Within MEAM (force field), Cr3Si-type PtTi₃ is found to have a unit cell volume (8 atoms) of 131.8 Å³.